Calculated properties

r2SCAN+rVV10 gives C16H30Al2N2O2 [P-1] an electron effective mass at 27° from [101] of 1.4 m₀, an electron effective mass at 8° from [10−1] of 5.5 m₀ and an effective mass of electrons (2° from the normal to the a–c plane) of 24 m₀. DFT-r2SCAN predicts that Na2BaCuF8 [P-1] has an effective mass of electrons along the crystallographic a axis of 3.9 m₀. r2SCAN+rVV10 predicts that C18H20O8P2Pb [C2] has an electron effective mass along [001] of 2.1 m₀, an electron effective mass along [010] of 5.9 m₀ and an electron effective mass perpendicular to the bc plane of 17 m₀. r2SCAN+rVV10 predicts that Ba2LaGaSe5 [P-1] has an electron effective mass at 3° from the b axis of 0.42 m₀, an electron effective mass at 11° from the normal to the bc plane of 0.58 m₀ and an electron effective mass at 9° from the normal to the ab plane of 1.5 m₀.